DFT results

Formula, Space group, Case, Method, Remark, Result
CoPdSb4, P2/m, -, r2SCAN meta-GGA, -, states at the Fermi level per eV per atom of its element (Co 3d) 0.25; states at the Fermi level per eV per atom of its element (Pd 4d) 0.077; states at the Fermi level per eV per atom of its element (Sb 5s) 0.021; states at the Fermi level per eV per atom of its element (Sb 5p) 0.26
Ga2O3, -, "Mn migration by the interstitial mechanism, β-phase, charge +3, unpaired electrons: 4", RPA+ on HSE06's orbitals, this method missed its lab check, migration barrier (along [0 1 0]) 0.59 eV
TaRb2Te3, P-1, -, r2SCAN+rVV10, -, calculated band gap 1.3 eV
MnRa2Cl6, P2_1/c, -, r2SCAN+U+rVV10, -, "sizes of spin moments (with spin-orbit coupling, Mn) 4.47 μB"
gadolinium cuprate, Cmce, at 300 K, r2SCAN meta-GGA, -, cubic forces at classical thermal displacements percent of harmonic 16; four phonon percent of heat carrying phonons scattering 11; tunnelling percent of conductivity 6
AlInAg2O4, P-3m1, strontium substitutional on silver (SrAg), r2SCAN with HSE06 band edges, -, transition level above valence band (+1/0) 1.99 eV; transition level below conduction band (+1/0) 0.06 eV
Ag2Sr2SbP, P-6m2, at 300 K, r2SCAN+rVV10, -, median free path (heat carriers) 20 nm; median speed (heat carriers) 2.1 km/s; median lifetime (heat carriers) 7.8 ps
Sc2MnTeO8, Cmmm, -, r2SCAN+U, -, formation energy -2.5 eV per atom
Au3Ba6IBr2, C2/m, -, r2SCAN+rVV10, -, "electrons per atom (filled shells, Ba 5p) 6.0; band centre from the Fermi level (filled shells, Ba 5p) -14.59 eV; electrons per atom (filled shells, Au 5d) 9.8; band centre from the Fermi level (filled shells, Au 5d) -4.91 eV; electrons per atom (filled shells, I 5p) 5.7; band centre from the Fermi level (filled shells, I 5p) -5.11 eV"
glassy Ge0.47Se0.29Te0.15Sb0.09, -, -, r2SCAN+rVV10, a learned potential made the glass, electronic dielectric constant 17.2; static dielectric constant 28.2
InAg2SrF8, P-1, -, r2SCAN meta-GGA, -, field gradient Vzz (Ag) -8.92 ×10²¹ V/m²; field gradient's asymmetry (Ag) 0.99; field gradient Vzz (Sr) 3.02 ×10²¹ V/m²; field gradient's asymmetry (Sr) 0.67; quadrupole coupling size (Sr) 22.2 MHz; highest NQR line (Sr) 3.57 MHz
Zr4C2BiP, P-6m2, "neutral missing phosphorus atom (VP), P-rich", r2SCAN meta-GGA, -, formation energy 2.8 eV